Calculated properties

* Sc₂Co₃Ni₅ [P3m1]: r²SCAN (remark: the magnetic order is undecided) net moment 6.1 μB/formula unit
* VAg₃ [I4/mmm]: mBEEF (remark: not the ground state) net moment 2.91 μB per formula unit
* Fe₂Co₃Ga [P-3m1]: r²SCAN+rVV10 net magnetic moment 10.02 μB per formula unit
* BaMnAu₂ [P4/mmm]: RPBE (remark: another spin order may be lower) magnetic moment 4.22 μB/formula unit
* BaCN2 [R3m]: r²SCAN net magnetic moment 0.00 μB per formula unit
* Sr5Ca [Amm2]: r²SCAN net moment 0.04 μB/formula unit
* Mg₃OsO₆ [R-3]: r²SCAN net moment 2.0 μB per formula unit
* Mn₂SiO₄ (manganese orthosilicate) [Pnma]: rev-vdW-DF2 (remark: in its own antiferromagnetic order) net magnetic moment 0.00 μB per formula unit
* Mg₂Zr₅O₁₂ [P1]: r²SCAN total spin moment per formula unit 0.00 μB
* Ta5Ge3 [I4/mcm]: r²SCAN net magnetic moment 0.00 μB per formula unit
* LaNpN₃ [Imma]: r²SCAN net magnetic moment per formula unit 0.00 μB
* La2RuAlO6 [C2/m]: r²SCAN (remark: another spin order may be lower) net moment 1.00 μB/formula unit
* GdCoIn₅ [P4/mmm]: r²SCAN (remark: other calculations of this phase find no net moment) magnetic moment 7.00 μB per formula unit
* RbFeF₄ (rubidium tetrafluoroferrate(III)) [Pmmn]: PBE+U net moment 0.00 μB/formula unit
* GaSiAsO₅ [C2/c]: r²SCAN+rVV10 total magnetic moment per formula unit 0.00 μB
* LiMnS₂ [C2/m]: r²SCAN (remark: the magnetic order is undecided) magnetic moment per formula unit 0.00 μB
* K₃VO₄ (potassium orthovanadate) [P2₁/m]: r²SCAN magnetic moment per formula unit 0.00 μB
* BaAg₂PbS₄ [I222]: HSE06 net magnetic moment 0.00 μB/formula unit
* EuYAl2O6 [Pmn21]: r²SCAN total magnetic moment 6.0 μB per formula unit
* GaSnO(BO₃) [Pmn2₁]: r²SCAN+rVV10 magnetic moment per formula unit 0.00 μB
* Rb4SBr2 [I41/amd]: r²SCAN+rVV10 net moment 0.00 μB per formula unit
* MnTeO₃ (manganese tellurite) [Pnma]: r²SCAN magnetic moment 0.00 μB/formula unit
* Na₂LiGdI₆ [C2]: r²SCAN+rVV10 magnetic moment 7.0 μB per formula unit
* Mn₂Pd₃Ag₃ [I4mm]: GGA-PBE (remark: another spin order may be lower) total spin moment 8.79 μB/formula unit
* CrFe2Ni5 [I4/mmm]: SCAN+rVV10 total magnetic moment 11.17 μB/formula unit
* Cd₃Zn [R-3m]: r²SCAN total magnetic moment 0.00 μB per formula unit
* BaRh₅SnGe₂ [Cmcm]: r²SCAN net moment 0.00 μB per formula unit
* Ba₃Cu₂HgO₆ [P4/mmm]: r²SCAN total magnetic moment 0.00 μB/formula unit
* CaMn₂Sb₂ [P-3m1]: HSE06 magnetic moment per formula unit 0.00 μB
* Y₃NiC₄ [Immm]: GGA-PBE net moment 0.00 μB/formula unit
* HfNiP [Pnma]: r²SCAN net moment 0.00 μB per formula unit
* BiBr3 [C2/m]: vdW-DF-cx total spin moment per formula unit 0.00 μB